Computed values

compound	symmetry	system	functional	remark	formation energy with Fermi level in mid gap [eV]
MgSiAsP	Cc	Mg vacancy, in the growth that favours it most	r²SCAN with HSE06 band edges	further charges may be stable	2.15
calcium cadmium oxide Ca$_9$CdO$_{10}$	C2/m	Dy-for-Ca substitution (Dy$_{\mathrm{Ca}}$), Wyckoff position 4h (0, 0.3, 0.5), at the chemical potential limit most favourable to the defect	r²SCAN with HSE06 band edges	further charges may be stable	0.04
xenotime YPO$_4$	-	native O interstitial (O$_{\mathrm{i}}$), defect formation energy minimized over growth conditions	r²SCAN with HSE06 band edges	-	3.38
alpha-NaFeO2-type KBiS$_2$	-	K-on-Bi antisite defect (K$_{\mathrm{Bi}}$), defect formation energy minimized over growth conditions	r²SCAN+rVV10 with HSE06 band edges	further charges may be stable	0.63
rubidium terbium yttrium oxide Rb$_2$TbYO$_4$	P-3m1	Tb-on-Rb antisite defect (Tb$_{\mathrm{Rb}}$), defect formation energy minimized over growth conditions	r²SCAN with HSE06 band edges	-	1.03
Ca4AsPO	I4mm	Se on As's site, in the growth that favours it most	r²SCAN with HSE06 band edges	-	-0.26
barium sulfide BaS$_3$	P-42$_1$m	As-for-S substitution (As$_{\mathrm{S}}$), 2c site at fractional coordinates (0, 0.5, 0.21), growth optimized for forming this defect	r²SCAN+rVV10 with HSE06 band edges	-	1.12